DFT results

Calculations on Ag2Nb(S2)(P2S6) in Pnma with LDA (remark: it relaxed far from the starting structure) yield a cell volume V (Z = 8) of 2055 Å³.
Calculations on Ti2ZnIn in P4/mmm, tetragonal with HSE06 yield a cell volume V (4 atoms) of 68.70 Å³ and a volume per atom of 17.18 Å³.
Calculations on SeO2 in P2_12_12_1, orthorhombic with rev-vdW-DF2 yield a cell volume V of 173.9 Å³, a number of atoms in the cell of 12 and a volume per atom of 14.49 Å³.
Calculations on Ni7Co in R-3m with HISS (remark: doubtful: the cell isn't fully relaxed) yield a cell volume V (hexagonal axes, 24 atoms) of 296.6 Å³ and a volume per atom of 12.36 Å³.
With PBEsol, we obtain for Co2NiAl in Fm-3m a cell volume V (Z = 4) of 174.1 Å³.
Calculations on EuPtGe3 in I4mm with PET-OMat-S (machine-learned potential) yield a cell volume V (10 atoms) of 205.5 Å³.
Calculations on Ce2Co15Al2 in R-3m with r2SCAN yield a cell volume V (hexagonal axes) of 741.0 Å³, a number of atoms in the cell of 57 and a volume per atom of 13.00 Å³.
Calculations on Am5Tc2O12 in C2/m, monoclinic with r2SCAN yield a cell volume V of 530.5 Å³ and a number of atoms in the cell of 38.
Calculations on CsKCdPbO4 in P2/m, monoclinic with r2SCAN yield a cell volume V of 137.1 Å³, a number of formula units Z of 1 and a volume per atom of 17.14 Å³.
With r2SCAN, we obtain for Rb2K3NpO6 in C2/m, monoclinic a cell volume V of 462.2 Å³ and a number of formula units Z of 2.
With r²SCAN+U, we obtain for MnPO4·H2O in C2/c, monoclinic a cell volume V (36 atoms) of 356.4 Å³ and a volume per atom of 9.900 Å³.
Calculations on AgSnBi in F-43m, cubic with SevenNet-0 (machine-learned potential) yield a cell volume V (Z = 4) of 340.0 Å³.
With r2SCAN, we obtain for CaZn2AlSi in Imm2, orthorhombic a cell volume V (Z = 2) of 182.4 Å³.
With r²SCAN+rVV10, we obtain for WSTe in C2/m, monoclinic a cell volume V (Z = 4) of 262.6 Å³.
Calculations on ZnNiSi2O6 in C2/c, monoclinic with HSE06 yield a cell volume V (Z = 4) of 435.6 Å³.
With PBEsol, we obtain for Nd3SrN in Pm-3m a cell volume V of 131.5 Å³ and a number of formula units Z of 1.
With PET-OMAD-S (machine-learned potential), we obtain for Sc5Ag4Zn in P4/mmm, tetragonal a cell volume V (10 atoms) of 190.4 Å³ and a volume per atom of 19.04 Å³.
With HSE06, we obtain for NiAu2Zn in Pmmm, orthorhombic a cell volume V (4 atoms) of 59.26 Å³.
With PET-MAD-S 1.6 (machine-learned potential), we obtain for W3MoO12 in Pmm2, orthorhombic a cell volume V (16 atoms) of 223.5 Å³ and a volume per atom of 13.97 Å³.
Calculations on V2TiMoS8 in Pmm2 with rVV10 yield a cell volume V of 220.8 Å³ and a number of atoms in the cell of 12.
With HSE06, we obtain for NaSrCaInBr6 in R3, rhombohedral a cell volume V (hexagonal axes, 30 atoms) of 1071 Å³.
Calculations on HfZr3Si8 in Amm2 with r2SCAN yield a cell volume V of 398.4 Å³, a number of formula units Z of 2 and a volume per atom of 16.60 Å³.
Calculations on body-centered tetragonal Ga with r2SCAN yield a cell volume V (2 atoms) of 35.75 Å³.
With r2SCAN, we obtain for Mg4AlSe5 in I4/mmm, tetragonal a cell volume V of 407.5 Å³ and a number of atoms in the cell of 20.